Computed values

r²SCAN gives SnZn₂IrBa in P4/mmm, #123 a volume of 24.7 Å³/atom.
SevenNet-l3i5 (machine-learned potential) gives Mo2GeN in P63/mmc a volume of 13.1 Å³/atom.